Simulation summary

## Na3CuFe2O6 [No. 166]
r2SCAN+U results
remark: the magnetic order is undecided
net magnetic moment: 0.00 μB/formula unit

## CsZrBrCl6 [No. 2]
r2SCAN+rVV10 results
net magnetic moment: 0.00 μB/formula unit

## Co3PdNi6 [No. 11]
HISS results
remark: another spin order may be lower
total spin moment: 11.33 μB/formula unit

## FrMn2P6O18 [No. 12]
r2SCAN+U results
magnetic moment per formula unit: 0.00 μB

## NiCu [Pm-3m]
DFT (LDA) results
magnetic moment: 0.11 μB/formula unit

## Mn5NiSnGe [No. 38]
DFT-PBE results
remark: another spin order may be lower
total spin moment: 8.87 μB/formula unit

## ZrNbN2 [No. 194]
DFT-r2SCAN results
net magnetic moment: 0.00 μB per formula unit

## RuFe2Ni [No. 123]
TPSS results
remark: another spin order may be lower
net moment: 7.04 μB/formula unit

## Ra3AsAt2I [No. 47]
DFT-r2SCAN results
net moment: 0.00 μB/formula unit

## TiCrO2Cl2 [Pmm2]
vdW-DF-cx+U results
remark: another spin order may be lower
total magnetic moment: 4.00 μB/formula unit

## FeCoPtNi [No. 119]
DFT-r2SCAN results
remark: another spin order may be lower
magnetic moment per formula unit: 6.04 μB

## RaBaSn2O6 [Fm-3m]
DFT-r2SCAN results
net moment: 0.00 μB/formula unit

## ThMn12-type GdTiFe11 [No. 44]
PBE+U results
remark: another spin order may be lower
total spin moment: 14.25 μB per formula unit

## tetragonal KNbO3
r2SCANh results
magnetic moment: 0.00 μB per formula unit

## ScGaAl2O6 [Pna21]
DFT-r2SCAN results
net magnetic moment: 0.00 μB/formula unit

## KY2CuSe4 [No. 63]
DFT-PBE results
magnetic moment: 0.00 μB/formula unit

## Ca3Cd7(OH)10Cl10 [No. 156]
HSE06+D3 results
net magnetic moment: 0.00 μB per formula unit

## LiAgVF6 [No. 149]
DFT-HSE06 results
remark: another spin order may be lower
net magnetisation per formula unit: 1.00 μ_B

## Dy2AsSe [No. 59]
r2SCAN+rVV10 results
remark: 4f moments left out
magnetic moment: 0.00 μB per formula unit

## Ba3ZrO5 [No. 12]
DFT-r2SCAN results
magnetic moment: 0.00 μB per formula unit

## Ti2CrIr [Fm-3m]
DFT (LDA) results
magnetic moment per formula unit: 0.62 μB

## Cs2AgPdI5 [P4/mmm]
r2SCAN+rVV10 results
net magnetic moment: 0.00 μB/formula unit

## parkerite-type Pd3Bi2Se2
DFT-r2SCAN results
magnetic moment per formula unit: 0.00 μB

## CuTeSe [No. 31]
r2SCAN+rVV10 results
total spin moment: 0.00 μB/formula unit

## Ni3Pt4 [R3]
DFT-r2SCAN results
magnetic moment per formula unit: 4.17 μB

## Heusler MnCo2Si
DFT-r2SCAN results
total magnetic moment: 5.0 μB/formula unit

## proustite Ag3AsS3
DFT-r2SCAN results
total spin moment per formula unit: 0.00 μB

## Na3MnH6 [No. 148]
PBEsol+SOC results
remark: another spin order may be lower
total spin moment: 2.0 μB/formula unit

## Hf5TaFe6 [No. 65]
DFT-r2SCAN results
total spin moment per formula unit: 0.00 μB

## Co3B2 [No. 127]
DFT-r2SCAN results
total spin moment: 4.02 μB/formula unit

## SrZn2O3 [No. 36]
DFT-r2SCAN results
total spin moment: 0.00 μB per formula unit

## AgCuGa2O4 [No. 187]
DFT-r2SCAN results
total magnetic moment: 0.00 μB per formula unit